{"formula": "Cd2Ge2As3P", "sg": "C2", "xc": "DFT (PBEsol)", "transverse speed of sound in a polycrystal [km/s]": 2.387, "elastic Debye temperature [K]": 274.1}
{"formula": "gallium iodate (Ga(IO3)3)", "sg": "P63, No. 173", "case": "Cl on the O site (Cl(O)), Wyckoff position 6c at (0.05, 0.22, 0.89), chemical potentials set by the host's decomposition phases", "xc": "r2SCAN with HSE06 band edges", "formation energy with Fermi level at valence band top (charge +1) [eV]": -0.16, "formation energy with Fermi level at valence band top (charge 0) [eV]": 2.70, "formation energy with Fermi level at valence band top (charge -1) [eV]": 5.71}
{"formula": "LaPt4Zn6", "sg": "P-6m2, No. 187", "xc": "r2SCAN meta-GGA", "reflectance (450 nm) [%]": 56, "reflectance (550 nm) [%]": 67, "reflectance (633 nm) [%]": 70, "reflectance (650 nm) [%]": 70}
{"formula": "VFe3As4", "sg": "Pm, No. 6", "xc": "r2SCAN meta-GGA", "states at the Fermi level per eV per atom of its element (V 3d)": 0.18, "states at the Fermi level per eV per atom of its element (Fe 3d)": 0.25, "states at the Fermi level per eV per atom of its element (As 4s)": 0.006, "states at the Fermi level per eV per atom of its element (As 4p)": 0.039}
{"formula": "PtRhTe3", "sg": "R-3m", "xc": "r2SCAN+rVV10", "shear modulus [GPa]": 23.9, "Young's modulus [GPa]": 63.7, "Poisson ratio": 0.33, "density [g/cm³]": 9.60, "hydrostatic bulk modulus [GPa]": 57.8, "universal anisotropy index": 1.4}
{"formula": "Sr2NiSn6", "sg": "Amm2, No. 38", "xc": "r2SCAN meta-GGA", "reflectance (450 nm) [%]": 50, "reflectance (550 nm) [%]": 55, "reflectance (633 nm) [%]": 57, "reflectance (650 nm) [%]": 57}
{"formula": "YCuMnTe3", "sg": "Cmcm, No. 63", "case": "at a temperature of 300 K", "xc": "r2SCAN+rVV10", "lattice thermal conductivity (a) [W/(m K)]": 3.0, "lattice thermal conductivity (b) [W/(m K)]": 0.58, "lattice thermal conductivity (c) [W/(m K)]": 1.5}
{"formula": "In5BP5Sb", "sg": "Pmm2, No. 25", "xc": "SOGGA", "volume [Å³/atom]": 24}
{"formula": "orthorhombic GeSe(001)/tetragonal Cu2ZnGeS4(001) interface", "xc": "r2SCAN+rVV10 with HSE06 band edges", "valence offset (film less substrate) [eV]": 0.294, "conduction offset (film less substrate) [eV]": -0.0356}
{"formula": "As2TeS", "sg": "Imm2", "xc": "HSE06 hybrid DFT", "calculated band gap [eV]": 0.0}
{"formula": "La2Ni2O5", "sg": "C2/c, No. 15", "xc": "r2SCAN+U", "remark": "without scattering by spins", "lattice thermal conductivity along a at 300 K by the Boltzmann equation in r2SCAN+U [W/(m K)]": 3.33, "lattice thermal conductivity along b at 300 K by the Boltzmann equation in r2SCAN+U [W/(m K)]": 2.41, "lattice thermal conductivity along c at 300 K by the Boltzmann equation in r2SCAN+U [W/(m K)]": 2.96, "lattice thermal conductivity in its best direction at 300 K by the Boltzmann equation in r2SCAN+U [W/(m K)]": 3.35, "mean lattice thermal conductivity with one isotope of each element at 300 K by the Boltzmann equation in r2SCAN+U [W/(m K)]": 2.91}
{"formula": "Pt3Cu8", "sg": "C2/m, No. 12", "xc": "DFT (PBEsol)", "density of states within about 0.4 eV of the Fermi level [states/eV per atom]": 0.386}
{"formula": "Mn3InC", "sg": "Pm-3m, No. 221", "xc": "r2SCAN meta-GGA", "interband ε2 (0.5 eV)": 29, "interband ε2 (0.75 eV)": 23, "interband ε2 (1 eV)": 24, "interband ε2 (1.25 eV)": 22, "interband ε2 (1.5 eV)": 22, "interband ε2 (2 eV)": 18}
{"formula": "CeNiSi", "sg": "P63/mmc", "xc": "DFT (PBEsol)", "remark": "doubtful: differences from other cells or methods may come from unequal k-meshes, smearings or other settings", "reflectance at 589 nm [%]": 55.67, "refractive index at 589 nm": 2.779, "extinction coefficient at 589 nm": 3.285}
{"formula": "La3SnO", "sg": "Cmmm, No. 65", "xc": "r2SCAN+rVV10", "plasma frequency [eV]": 2.87, "rms Fermi velocity [×10⁵ m/s]": 3.40, "resistivity times mean free path [×10⁻¹⁶ Ω m²]": 22.0, "lowest plasma frequency [eV]": 2.43, "highest plasma frequency [eV]": 3.23, "resistivity times mean free path along best axis [×10⁻¹⁶ Ω m²]": 17.8}
{"formula": "Sc2HfPt3", "sg": "Immm, No. 71", "xc": "r2SCAN meta-GGA", "permittivity at 633 nm (ε1)": 1.1, "permittivity at 633 nm (ε2)": 20}
{"formula": "γ2-Mn5Al8", "sg": "R3m", "case": "(10-11) surface, ending in 2 Al over 3 Al", "xc": "r2SCAN meta-GGA", "work function [eV]": 4.4}
{"formula": "Y2Mg2Pd3", "sg": "C2/m", "xc": "r2SCAN meta-GGA", "field gradient Vzz (Y) [×10²¹ V/m²]": 4.70, "field gradient's asymmetry (Y)": 0.82, "field gradient Vzz (Mg) [×10²¹ V/m²]": -1.35, "field gradient's asymmetry (Mg)": 0.77, "quadrupole coupling size (Mg) [MHz]": 6.50, "highest NQR line (Mg) [MHz]": 1.79}
{"formula": "C15H12ClN3O", "sg": "P-1, No. 2", "xc": "r2SCAN+rVV10", "electron mass (at 5° from b) [m_e]": 4.6, "electron mass (at 14° from [101]) [m_e]": 16, "electron mass (at 21° from [10−1]) [m_e]": 40}
{"formula": "FeCoSi", "sg": "Pnma, No. 62", "case": "double counting: fixed, bands: pbesol, kelvin: 600", "xc": "PBEsol+DMFT at 600 K with a fixed double counting", "magnetic ions' share of the states at the poorer edge of the gap by DMFT, taken as 0 if there is no gap or a wide band sets it [%]": 0.00}
{"formula": "Zr5Ag0.5Al0.5Sb3", "sg": "P63/mcm, No. 193", "case": "disordered solid solution", "xc": "r2SCAN meta-GGA", "formation energy [eV/atom]": -0.8}
{"formula": "C10H15N3O4", "sg": "Pc, No. 7", "xc": "r2SCAN+rVV10", "shear modulus [GPa]": 5.1, "Young's modulus [GPa]": 13.8, "Poisson ratio": 0.35, "density [g/cm³]": 1.44, "hydrostatic bulk modulus [GPa]": 13.6, "universal anisotropy index": 2.1}
{"formula": "SrCaF4", "sg": "R-3m, No. 166", "xc": "r2SCAN + SOC", "valence spin splitting [meV]": 0.00, "valence spin splitting coefficient α [eV Å]": 0.00, "conduction spin splitting [meV]": 0.00, "conduction spin splitting coefficient α [eV Å]": 0.00}
{"formula": "CrRu2MgZn", "sg": "Pmmn", "xc": "optB88-vdW", "calculated band gap [eV]": 0.0}